Computed values

TlMgPuBr6 in P-31c
functional: r2SCAN+rVV10
nearest neighbours (Mg–Br): 2.68 Å
nearest neighbours (Pu–Br): 2.88 Å
nearest neighbours (Tl–Br): 3.26 Å